Within r2SCAN with spin–orbit coupling, K2Ca2PoO6 (C2/m) is found to have a valence-band spin-splitting energy of 0.00 meV, a valence-band spin-splitting coefficient α of 0.00 eV Å, a CB spin splitting of 0.00 meV and a coefficient α of the linear-in-k spin splitting in the conduction band of 0.00 eV Å.
Within r2SCAN+rVV10, R-3m YOF(0001) on Pmn21 Ag3AsS4(010) is found to have a W_sep of 0.40 J/m2, a minimum atom–atom distance between film and substrate of 2.61 Å and a dipole-induced potential shift at the interface of -0.20 eV.
GdBO3 (C2/c) was studied in HSE, where its calculated minimum direct band gap equals 6.88 eV and its calculated band gap in the presence of spin-orbit coupling equals 6.72 eV.
Y3Cu4As4O2 (I4/mmm) was studied in r²SCAN, where its Drude plasma energy ħΩ_p equals 3.09 eV, its rms Fermi velocity ⟨v_F²⟩^(1/2) equals 5.08 ×10⁵ m/s, its ρ0λ product equals 28.1 ×10⁻¹⁶ Ω m², its plasma frequency along the direction where it is lowest equals 0.73 eV, its plasma frequency along the direction where it is highest equals 3.74 eV and its figure of merit ρλ along the optimal transport axis equals 19.3 ×10⁻¹⁶ Ω m².
Ta2PdSi2 (Immm) was studied in HSE, where its V/N equals 15 Å³/atom.
Hf2N2S (Immm) (at T = 600 K) was studied in r²SCAN, where its lattice component of thermal conductivity (κl) equals 7.3 W/(m·K), its isotopically pure κph equals 7.4 W/(m·K), its κph with boundary scattering for 100 nm grains equals 5.0 W/(m·K), its lattice thermal diffusivity αL equals 3.1 mm²/s, its constant-volume heat capacity equals 2.33 MJ/(m³ K) and its heat-capacity-weighted anharmonic phonon linewidth as a percentage of frequency equals 3.5.
The Y_Hf–Si_Hf center in polar orthorhombic HfO2 (Pca2_1) was studied in HSE, where its metastable (1-/2-) charge transition level above the VBM equals 5.26 eV, its metastable (1-/2-) charge transition level below the CBM equals 0.82 eV, its metastable (2-/3-) charge transition level above the VBM equals 5.19 eV and its metastable (2-/3-) charge transition level below the CBM equals 0.89 eV.
A neutral V_Pd center (site 2 of 2) in YPd4Zn8 (C2/m) (26-site supercell, all Δμ = 0 relative to the elemental phases) was studied in SG4 (remark: doubtful: it includes the strain energy of another functional's geometry), where its defect formation energy equals 2.1 eV.